Simulation summary

manganese iron oxide (MnFe<sub>2</sub>O<sub>6</sub>) [P312] was studied in r2SCAN+U, where its volume of the conventional unit cell (9 atoms) equals 85.68 Å³.
Ge<sub>2</sub>NbSi<sub>2</sub>Ti [C2] was studied in MACE-MPA-0 (machine-learned potential), where its cell volume V equals 183.6 Å³ and its number of formula units Z equals 2.
Within PBE+U, thallium vanadium oxide (TlV<sub>3</sub>O<sub>8</sub>) [P2<sub>1</sub>/m] is found to have a unit-cell volume of 365.5 Å³, a number of atoms in the cell of 24 and a volume per atom of 15.23 Å³.
Within optB88-vdW, tantalum ruthenium silicide (TaRu<sub>5</sub>Si<sub>4</sub>) [P4/mmm] is found to have a cell volume V (10 atoms) of 134.2 Å³.